* HfTi2N2 in R-3m, rhombohedral: DFT-r2SCAN energy of formation -1.62 eV/atom